formula & space group & theory & ε(0) & experiment \\
\hline
calcium metavanadate (CaV$_{2}$O$_{6}$) & C2/m & DFT (r2SCAN) & 11.3 & static permittivity 10.2 (ceramic, microwave frequency) \\